Task: estimate the DFT (r2SCAN) result for Sc12Fe6Ga (Im-3).
Answer: states at the Fermi level per eV per atom of its element (Sc 3d) 0.80, states at the Fermi level per eV per atom of its element (Fe 3d) 0.64, states at the Fermi level per eV per atom of its element (Ga 4s) 0.009 and states at the Fermi level per eV per atom of its element (Ga 4p) 0.31

Task: estimate the DFT (r2SCAN) result for SrZnGa (C2/m).
Answer: states at the Fermi level per eV per atom of its element (Sr 4d) 0.56, states at the Fermi level per eV per atom of its element (Zn 3d) 0.009, states at the Fermi level per eV per atom of its element (Ga 4s) 0.028 and states at the Fermi level per eV per atom of its element (Ga 4p) 0.63

Q: What does r²SCAN+rVV10 give for Ag4Sn3Te8 (R-3m)?
A: The states at the Fermi level per eV per atom of its element (Ag 4d) is 0.13, the states at the Fermi level per eV per atom of its element (Sn 5s) is 0.21, the states at the Fermi level per eV per atom of its element (Sn 5p) is 0.027, the states at the Fermi level per eV per atom of its element (Te 5s) is 0.007 and the states at the Fermi level per eV per atom of its element (Te 5p) is 0.46.

Task: estimate the DFT (r2SCAN) result for Sr2BiIrO6 (P2_1/c).
Answer: states at the Fermi level per eV per atom of its element (Sr 4d) 0.030, states at the Fermi level per eV per atom of its element (Bi 6s) 0.035, states at the Fermi level per eV per atom of its element (Bi 6p) 0.056, states at the Fermi level per eV per atom of its element (Ir 5d) 1.32 and states at the Fermi level per eV per atom of its element (O 2p) 0.17

Q: What does DFT (r2SCAN) give for RuSn2 (I4/mcm)?
A: The states at the Fermi level per eV per atom of its element (Ru 4d) is 0.99, the states at the Fermi level per eV per atom of its element (Sn 5s) is 0.059 and the states at the Fermi level per eV per atom of its element (Sn 5p) is 0.27.

Q: What does DFT (r2SCAN) give for TiNi5P (P4/mmm)?
A: The states at the Fermi level per eV per atom of its element (Ti 3d) is 0.43, the states at the Fermi level per eV per atom of its element (Ni 3d) is 0.43 and the states at the Fermi level per eV per atom of its element (P 3p) is 0.37.

Task: estimate the DFT (r2SCAN) result for V6MoMn5 (Immm).
Answer: states at the Fermi level per eV per atom of its element (V 3d) 0.52, states at the Fermi level per eV per atom of its element (Mo 4d) 0.16 and states at the Fermi level per eV per atom of its element (Mn 3d) 0.27

Q: What does DFT (r2SCAN) give for Ag2GaSe2S (Cc)?
A: The states at the Fermi level per eV per atom of its element (Ag 4d) is 0.45, the states at the Fermi level per eV per atom of its element (Ga 4s) is 0.007, the states at the Fermi level per eV per atom of its element (Ga 4p) is 0.040, the states at the Fermi level per eV per atom of its element (Se 4p) is 0.87 and the states at the Fermi level per eV per atom of its element (S 3p) is 0.84.

Task: estimate the DFT (r2SCAN) result for Zr2CoNi (P-1).
Answer: states at the Fermi level per eV per atom of its element (Zr 4d) 0.74, states at the Fermi level per eV per atom of its element (Co 3d) 0.54 and states at the Fermi level per eV per atom of its element (Ni 3d) 0.36

Task: estimate the DFT (r2SCAN) result for La5Co2Pt (I4/mcm).
Answer: states at the Fermi level per eV per atom of its element (La 5d) 0.82, states at the Fermi level per eV per atom of its element (La 4f) 0.094, states at the Fermi level per eV per atom of its element (Co 3d) 0.40 and states at the Fermi level per eV per atom of its element (Pt 5d) 0.099

Q: What does DFT (r2SCAN) give for MgWPt6 (Fm-3m)?
A: The states at the Fermi level per eV per atom of its element (W 5d) is 2.05 and the states at the Fermi level per eV per atom of its element (Pt 5d) is 0.49.

Q: What does DFT (r2SCAN) give for CaMg8Rh4 (I4/mmm)?
A: The states at the Fermi level per eV per atom of its element (Ca 3d) is 0.36 and the states at the Fermi level per eV per atom of its element (Rh 4d) is 0.38.